We ran DFT (PBEsol) on zincblende GaAs [F$\bar{4}$3m, #216] (-4.5% biaxial strain in the (111) plane, other dimensions held) and found that its hole mass (harmonic mean over directions) is 0.122 m_e, its energy relative to the unstrained cell is 58.95 meV/atom and its mean in-plane stress, positive in tension is -9.851 GPa. In experiments on unstrained GaAs (F-43m), the hole mass is 0.45 m_e (300 K).

We ran DFT (r2SCAN) on ScPb$_{2}$SbO$_{6}$ [P4/mmm, #123] (+3.6% biaxial strain in the (100) plane) and found that its hole mass (harmonic mean over directions) is 0.617 m_e, its energy relative to the unstrained cell is 29.83 meV/atom and its mean in-plane stress, positive in tension is 9.379 GPa.